crystal & space group & method & remark & frequency of the most intense infrared-active mode [cm⁻¹] \\
\hline
Mg2HgCdS4 & No. 121 & DFT (r2SCAN) & with a line 89% as strong at 240 cm⁻¹ & 343 \\